Calculated properties

crystal, symmetry, functional, remark, result
magnesium orthogermanate, #74, PET-OMat-S (machine-learned potential), -, volume of the conventional unit cell (Z = 8) 595.2 Å³
palladium(II) selenide, #194, rVV10, -, volume of the conventional unit cell (4 atoms) 77.54 Å³
Sr2CdBi2, #36, r2SCAN+rVV10, -, unit cell volume 698.4 Å³; number of atoms in the cell 20; volume per atom 34.92 Å³
PtGeSe, #29, rev-vdW-DF2, -, unit cell volume (12 atoms) 225.4 Å³
CdZn3STe3, #38, Stillinger-Weber (force field), -, unit cell volume 438.5 Å³; number of atoms in the cell 16
rock salt hafnium nitride, -, DFT-LDA, -, volume of the conventional unit cell (Z = 4) 89.22 Å³
PtNi2Cu3, #187, EAM (force field), -, unit cell volume 71.52 Å³; number of atoms in the cell 6
AsCrF6, #148, PET-OMat-S (machine-learned potential), -, unit cell volume (hexagonal axes) 350.8 Å³; number of atoms in the cell 24; volume per atom 14.62 Å³
Ba2Au6AlTl5, #6, r2SCAN+D4, -, volume of the conventional unit cell (Z = 1) 351.2 Å³
nickel selenide, #129, r2SCAN+rVV10, -, unit-cell volume 71.20 Å³; number of formula units Z 2
Be2CoMnO4, #82, DFT (r2SCAN), -, cell volume (16 atoms) 145.3 Å³
Sr4Cu2N, #139, r2SCAN+SOC, -, volume of the conventional unit cell 410.8 Å³; number of atoms in the cell 14; volume per atom 29.34 Å³
Ga4N2AsSb, #156, DFT (r2SCAN), -, volume of the conventional unit cell (8 atoms) 141.0 Å³
YSO, #64, hybrid DFT (HSE06), -, unit cell volume (Z = 8) 395.6 Å³
Fe4HfSi3, P4/mmm, HISS, -, cell volume V 88.31 Å³; number of atoms in the cell 8; volume per atom 11.04 Å³
calcium pyroantimonate, #227, DFT (r2SCAN), -, volume of the conventional unit cell (Z = 8) 1106 Å³
Ti2MoCo6Ni3, #160, SevenNet-l3i5 (machine-learned potential), -, "volume of the unit cell (hexagonal axes, Z = 3) 417.7 Å³; volume per atom 11.60 Å³"
SnGe9Si2, #156, DFT (r2SCAN), -, cell volume 278.8 Å³; number of atoms in the cell 12
ordered Sc0.75In0.25N, #139, DFT (r2SCAN), -, unit cell volume 188.6 Å³; number of atoms in the cell 16
HfZrNi2Au, #65, DFT (PBEsol), -, conventional cell volume 313.7 Å³; number of atoms in the cell 20
BrI, #63, rev-vdW-DF2, doubtful: it relaxed to a cell whose proportions differ from the given one's by over 8%, cell volume 287.7 Å³; number of formula units Z 4
Mn2FeSi, #123, vdW-DF-cx, -, unit cell volume 42.87 Å³; number of atoms in the cell 4
AlNbO4, P-4m2, DFT (PBE), -, conventional cell volume 60.51 Å³; number of atoms in the cell 6; volume per atom 10.09 Å³
BaAu2GeTe4, #23, hybrid DFT (HSE06), -, unit cell volume 549.5 Å³; number of formula units Z 2